DFT results

## SrNi4Bi12 (Im-3)
r²SCAN+rVV10 results
unit cell volume: 894.9 Å³
number of formula units Z: 2

## Ga3AlP3Sb (Amm2)
GFN1-xTB (tight binding) results
unit cell volume: 373.7 Å³
number of formula units Z: 2

## RuCo2PtSi8 (Pmmm)
r²SCAN+rVV10 results
unit cell volume: 165.1 Å³
number of atoms in the cell: 12

## Ag2ScInS4 (P3m1)
r²SCAN+rVV10 results
unit cell volume (Z = 1): 167.7 Å³
volume per atom: 20.96 Å³

## CaAlInO4 (P21/m)
r²SCAN results
unit cell volume: 169.8 Å³
number of formula units Z: 2

## kesterite-type Cu2HgSnS4
GGA-PBE results
unit cell volume (16 atoms): 353.7 Å³

## ZnIrF7 (Imma)
r²SCAN results
unit cell volume: 543.6 Å³
number of formula units Z: 4

## TiNbSi2 (Pmmm)
SCAN results
unit cell volume: 60.50 Å³
number of atoms in the cell: 4

## Tb4Co3Ga16 (P4/mmm)
GGA-PBE results
unit cell volume (23 atoms): 406.2 Å³

## Co2PdPtCu4 (P4mm)
GGA-PBE results
unit cell volume (Z = 1): 101.8 Å³

## In3GaAs4 (Cm)
PET-OMAD-S (machine-learned potential) results
unit cell volume: 429.2 Å³
number of atoms in the cell: 16

## MoCo2Al3 (P4/mmm)
SCAN results
unit cell volume: 74.37 Å³
number of formula units Z: 1
volume per atom: 12.40 Å³